orthorhombic sodium chromium oxide Na₂CrO₄ (space group Cmcm, No. 63) / GGA-PBEsol / cell volume: 383.4 Å³ / number of formula units Z: 4
BeSiSe3 (space group P42/mnm) / r2SCAN+rVV10 / unit cell volume (Z = 4): 438.0 Å³
monoclinic Ir₃AsS₄ (space group Cc, No. 9) / r²SCAN / unit-cell volume (32 atoms): 518.4 Å³
triclinic La₂(SeO₃)₃ (space group P1̄, No. 2) / r²SCAN / unit-cell volume: 460.9 Å³ / number of atoms in the cell: 28
defect chalcopyrite CdAl₂Se₄ (space group I4̄, No. 82) / SevenNet-0 (machine-learned potential) / unit cell volume (Z = 2): 375.9 Å³
orthorhombic Mn₃FeSiAs (space group Pmm2, No. 25) / r²SCAN / unit cell volume: 85.14 Å³ / number of atoms in the cell: 6
tetragonal Cs₂Na₂Mg₄SbAs₃ (space group I4mm, No. 107) / r²SCAN / cell volume V: 737.8 Å³ / number of formula units Z: 2
orthorhombic iron iridium selenide FeIrSe₃ (space group Cmc2₁, No. 36) / GGA-PBEsol / unit-cell volume (20 atoms): 334.5 Å³